Computed values

Calculations on Ba3Be2O8Sr3 (space group R32) with r2SCAN meta-GGA yield a volume of the conventional unit cell (hexagonal axes) of 772.8 Å³ and a number of formula units Z of 3.